Calculated properties

compound & symmetry & functional & result \\
\hline
NbMoCr3C2 & No. 8 & r2SCAN+rVV10 & unit cell volume 149.2 Å³; number of formula units Z 2 \\
LaCrAsO & No. 129 & r2SCAN & unit cell volume 151.2 Å³; number of atoms in the cell 8 \\